Simulation summary

anti-Ruddlesden–Popper Ca4As2O by PBEsol -> conventional cell volume 310.6 Å³, number of atoms in the cell 14, volume per atom 22.18 Å³
Au2Hf in I4/mmm by r2SCAN -> conventional cell volume (6 atoms) 109.6 Å³